DFT results

Compound, Symmetry, System, Functional, Wad on GaN(10−10) (r2SCAN) [J/m^2], Wetting ratio on GaN(10−10) (r2SCAN)
Er2MgSi2, P4/mbm, "partner: GaN(10-10), face: (2 1 1)", r²SCAN, 2.28, 0.80